Within r²SCAN, orthorhombic Rh₆Cr₅As in Immm is found to have a Rh–As nearest-neighbor distance of 2.51 Å, a Cr–Rh nearest-neighbor distance of 2.53 Å and a smallest chromium–chromium separation d_min of 2.67 Å.
rhombohedral RhKTe₂ in R3̄m was studied in r2SCAN+rVV10, where its Rh–Te nearest-neighbor distance equals 2.69 Å and its K–Te nearest-neighbor distance equals 3.45 Å.